CoGaRuTa (F-43m, no. 216), (111)-plane biaxial strain: +2%
functional: DFT (r2SCAN)
avg. in-plane stress (+ = tension): 7.991 GPa